DFT results

1. C$_{2}$CuN$_{2}$S$_{2}$ in P2$_{1}$/c, #14: PBEsol+U+SOC (remark: another spin order may be lower) total magnetic moment 1.00 μB per formula unit
2. LaCoO$_{3}$ (lanthanum cobaltite) in Imma, #74: optB86b-vdW total spin moment per formula unit 0.00 μB
3. BaSrLa$_{2}$CoTe$_{2}$O$_{12}$ in R3, #146: HSE06 (remark: another spin order may be lower) magnetic moment per formula unit 3.00 μB
4. ScVNi$_{6}$ in P6$_{3}$/mmc, #194: r²SCAN (remark: the magnetic order is undecided) magnetic moment per formula unit 0.17 μB
5. Pu$_{2}$BrF$_{4}$ in R$\bar{3}$m, #166: r²SCAN magnetic moment 11.00 μB per formula unit
6. Tl$_{4}$ZrS$_{4}$ in P$\bar{1}$, #2: r²SCAN+rVV10 total magnetic moment per formula unit 0.00 μB
7. CsNiPu2Se4 in Cmcm: r²SCAN+rVV10 net magnetic moment 9.00 μB per formula unit
8. Sr$_{5}$LaV$_{2}$O$_{7}$N$_{3}$ in P2$_{1}$, #4: r²SCAN magnetic moment 0.00 μB per formula unit
9. Na$_{2}$ZrTe$_{3}$ in C2/m, #12: r²SCAN total spin moment 0.00 μB/formula unit
10. DyB3O6 (dysprosium metaborate) in P21/c: r²SCAN+rVV10 (remark: 4f moments left out) total spin moment per formula unit 0.00 μB
11. La$_{3}$Re$_{5}$O$_{22}$ in R$\bar{3}$, #148: r²SCAN0 total magnetic moment 0.00 μB/formula unit
12. Be$_{2}$SiS$_{4}$ in P$\bar{4}$2m, #111: r²SCAN+rVV10 magnetic moment per formula unit 0.00 μB
13. FeSnF$_{6}$ in R$\bar{3}$, #148: PBEsol+SOC (remark: other calculations of this phase find no net moment) magnetic moment 4.01 μB/formula unit
14. Gd2BeO4 in P21/c: r²SCAN magnetic moment 0.00 μB per formula unit
15. VZrTi$_{2}$N$_{4}$ in C2/m, #12: GGA-PBEsol (remark: another spin order may be lower) net magnetic moment 0.57 μB/formula unit
16. TiVI$_{6}$ in P$\bar{3}$1m, #162: LDA (VWN) (remark: other calculations of this phase find no net moment) total spin moment 2.48 μB per formula unit